Computed values

When Li2GaBS4 (space group I-4, No. 82) is calculated with r²SCAN+rVV10, the density is 2.68 g/cm³, the energy above competing phases is 14 meV/atom and the cohesive energy is 4.16 eV/atom.
We ran DFT-PBEsol on ZrTiBSe (space group R3m) and found that its density is 6.154 g/cm³, its mean distance to the nearest neighbour is 2.382 Å, its lattice constant a is 3.413 Å, its lattice constant c is 18.36 Å and its mean distance from the B site to its 6 nearest neighbours is 2.324 Å.
When Li4CdZnIn4Se4S6 (space group P21/m) is calculated with r²SCAN+rVV10, the density is 4.09 g/cm³, the energy above competing phases is 32 meV/atom and the cohesive energy is 3.48 eV/atom.
When amorphous Hf0.51Al0.34Ti0.15Ox is calculated with r²SCAN+rVV10 (remark: a learned potential made the glass), the density is 7.01 g/cm³.
When CaSn2N2 (space group R-3m, No. 166) is calculated with DFT (r2SCAN), the density is 5.35 g/cm³, the energy above competing phases is 88 meV/atom and the cohesive energy is 4.03 eV/atom.
We ran DFT (r2SCAN) on ZnScGaS4 (space group I-4, No. 82) and found that its density is 3.21 g/cm³, its energy above competing phases is 150 meV/atom and its cohesive energy is 4.10 eV/atom.
When Au2O3Se3S (space group P1, No. 1) is calculated with r²SCAN+rVV10, the density is 6.72 g/cm³ and the energy above competing phases is -15 meV/atom.
When calcium nickel nitride (CaNiN) (space group P42/mmc, No. 131) is calculated with DFT (r2SCAN), the density is 4.28 g/cm³ and the cohesive energy is 4.60 eV/atom.